Computed values

| Crystal | Space group | Functional | Remark | Result |
|---|---|---|---|---|
| rhombohedral Mn2CrTiS6 | R3, No. 146 | SevenNet-0 (machine-learned potential) | not the ground state | cell volume (hexagonal axes, Z = 3) 459.7 Å³ |
| tetragonal Cd8Zn23MnTe32 | P-42m, No. 111 | r²SCAN+rVV10 | - | cell volume (Z = 1) 1904 Å³; volume per atom 29.75 Å³ |